Within r²SCAN, the 189Os Mössbauer parameters of hexagonal DyOs2 in P63/mmc is found to have an average Mössbauer isomer shift with respect to the iridium-189 source of -1.40 mm/s.